AlSnY (#187); PET-OMat-S (machine-learned potential); lowest optical phonon at the zone centre (negative if imaginary) -71.40 cm⁻¹
CdO$_{5}$Zn$_{4}$ (#119); DFT-HSE06; calculated band gap 1.89 eV
TaGa (Cmcm); DFT-r2SCAN; bulk modulus 184 GPa
O-terminated diamond (100) with a LaSn$_{3}$ overlayer; DFT-r2SCAN; interface energy -4.40 J/m²
I$_{2}$O$_{6}$Pd (#61), Cu interstitial, in equilibrium with the host's decomposition products; r²SCAN+rVV10 with HSE06 band edges; formation energy with Fermi level at valence band top (charge +1) 1.19 eV; formation energy with Fermi level at valence band top (charge 0) 3.18 eV; formation energy with Fermi level at valence band top (charge -1) 6.90 eV
GaRh$_{3}$Sr$_{2}$ (#166); DFT-r2SCAN; shear modulus 41.6 GPa; Young's modulus 110 GPa; Poisson ratio 0.32; density 8.01 g/cm³; hydrostatic bulk modulus 103 GPa; universal anisotropy index 0.32
RuTe$_{2}$Y$_{6}$ (#189); r²SCAN+rVV10; shear modulus 28.1 GPa; Young's modulus 73.5 GPa; Poisson ratio 0.31; density 6.16 g/cm³; hydrostatic bulk modulus 64.3 GPa
ZrSi (010) (Cmcm) deposited on KSmS$_{2}$ (10$\bar{1}$4) (R$\bar{3}$m); r²SCAN+rVV10 with HSE06 band edges (remark: this method failed a lab check: a barrier's change between two metals on one substrate; 4f levels left out); electron barrier 1.05 eV; hole barrier 2.04 eV
Cl$_{8}$CrRb$_{3}$Tl$_{3}$ (#12); r²SCAN+SOC; magnetic anisotropy constant 0.13 MJ/m³; magnetic anisotropy energy 0.41 meV per magnetic atom; spin magnetisation 0.09 T
HfO$_{8}$Sn$_{3}$ (#6), at the lattice parameters of HfTi$_{3}$O$_{8}$; DFT-r2SCAN; lowest optical phonon at the zone centre (negative if imaginary) 48.70 cm⁻¹; mean electronic relative permittivity 3.123; long-wavelength refractive index (mean over directions) 1.767
Ba3(AsO4)2 (R-3m), K on Ba's site, site 6c at 0 0 0.21; r²SCAN with HSE06 band edges (remark: further charges may be stable); unpaired electrons (charge 0) 1; unpaired electrons (charge -1) 0.00
GaO$_{6}$SbTi (#102); r²SCANh; formation energy -2.32 eV per atom
BaCeCuS$_{4}$ (#11); DFT-r2SCAN; nearest neighbours (Cu–S) 2.25 Å; nearest neighbours (Ce–S) 2.72 Å; nearest neighbours (Ba–S) 3.12 Å
BaRh$_{2}$Sn$_{2}$ (#129); DFT-r2SCAN; resistivity times mean free path along worst axis 77.6 ×10⁻¹⁶ Ω m²
AgCuHgSnTe$_{4}$ (#82); the study of doping limits (r²SCAN, against HSE06's band edges); n-type doping limit below the conduction-band bottom -0.20 eV; p-type doping limit above the valence-band top 0.02 eV; lower doping limit -0.20 eV
Y5Pd4In (P4/mmm); DFT-r2SCAN; width of hyperbolic range 0.00 eV; mean interband ε2 from 800 to 2500 nm 20
Al$_{2}$B$_{2}$Cr$_{3}$ (#65); DFT-r2SCAN; largest atomic moment 3.17 μB; magnetisation 0.00 T; size of the spin polarisation at Fermi level 0.00 %; lead of parallel spins over the best other order -68 meV per magnetic atom
Cs$_{4}$Ge$_{3}$PbSb$_{4}$ (#8); DFT-HSE06; density 5.233 g/cm³; mean distance to the nearest neighbour 3.110 Å; lattice constant a 29.13 Å; lattice constant b 4.339 Å; lattice constant c 7.502 Å; β of the conventional cell 104.9 °
LuMnNO (P4/mmm); vdW-DF2 (remark: not the ground state); density of states within about 0.2 eV of the Fermi level 0.221 states/eV per atom; mean Fermi velocity 4.480 10⁵ m/s; spin polarisation near the Fermi level -0.03 %; largest spin moment on one atom 4.276 μB
tetragonal InSe$_{2}$Tl; DFT-r2SCAN; shear modulus 14 GPa; Young's modulus 36 GPa
Cs2TeCl4Br2 (I4/mmm), neutral Br-on-Cl antisite, 36-atom cell; DFT-HSE06; calculated widest gap near the Fermi level 3.029 eV; calculated gap between filled and empty levels 3.029 eV
CuGaSe$_{4}$Sn (#82); r²SCAN+rVV10 and r²SCAN (remark: signs depend on the cell's orientation); piezoelectric stress coefficient (e14) -0.13 C/m²; piezoelectric stress coefficient (e15) 0.11 C/m²; piezoelectric stress coefficient (e31) 0.05 C/m²; piezoelectric stress coefficient (e36) -0.13 C/m²
NS$_{3}$Y$_{4}$ (#139); DFT-PBEsol; elastic constant C33 254.8 GPa; elastic constant C44 45.94 GPa; Poisson's ratio (Hill average) 0.244; longitudinal speed of sound in a polycrystal 6.244 km/s; transverse speed of sound in a polycrystal 3.632 km/s; elastic Debye temperature 449.4 K
PdS$_{6}$Ta$_{2}$ (#12); PBEsol+SOC; plasma energy 2.2 eV; root mean square Fermi speed 0.49 ×10⁶ m/s; states of both spins at Fermi level 0.15 per eV per atom; electron phonon coupling lambda 0.30; transport electron phonon coupling 0.37; phonon energy below which half of the transport coupling lies 17 meV
YSc3O6 (P21/m), Mg on Sc's site, site 2e at 0.45 0.25 0.33; r²SCAN with HSE06 band edges; emission width at 300 K (electron capture at charge 0) 0.68 eV
hexagonal GaP, negative charge carriers (e⁻); r²SCAN+SOC; highest power factor over relaxation time (300 K) 57 ×10¹⁰ W/(m K² s); highest power factor over relaxation time (600 K) 130 ×10¹⁰ W/(m K² s); highest power factor over relaxation time (900 K) 200 ×10¹⁰ W/(m K² s)
H$_{8}$N$_{2}$O$_{8}$S$_{2}$ (#14); r²SCAN+rVV10; quadrupole coupling size (S) 12.7 MHz; highest NQR line (S) 6.39 MHz
LaPO4 (P21/c); r²SCAN0; bulk modulus 121 GPa [experiment: bulk modulus = 99 GPa (monazite)]
C$_{5}$Mo$_{2}$Si$_{2}$Ti (#160); HISS; density of states within about 0.4 eV of the Fermi level 0.290 states/eV per atom
Ag$_{2}$Hg$_{7}$I$_{6}$P$_{8}$ (#12); r²SCAN+rVV10; bulk modulus 54 GPa
Pb2S3 (R-3m); rVV10; volume 25.5 Å³ per atom
CdI2-type VI2 (P-3m1), at 300 K; r²SCAN+U+rVV10; frequency below which heat is carried (50%) 52 cm-1; frequency below which heat is carried (90%) 77 cm-1